{"compound": "V2Ru", "system": "(0001)-oriented slab, approximately 13 Å thick, {111} in cubic notation", "method": "HSE06 hybrid DFT", "electron work function [eV]": 3.99}
{"compound": "La3RuSi3 (010) surface", "space_group": "C2/m", "system": "La3RuSi3-terminated, with La3RuSi3 beneath", "method": "r2SCAN meta-GGA", "electron work function [eV]": 3.21}